DFT (PBEsol) gives MgBi2 [Cmcm, no. 63] a unit cell volume (Z = 4) of 328.4 Å³. MACE-MPA-0 (machine-learned potential) predicts that RbK2ScBr6 [R3, no. 146] has a unit cell volume (hexagonal axes) of 1191 Å³, a number of atoms in the cell of 30 and a volume per atom of 39.70 Å³.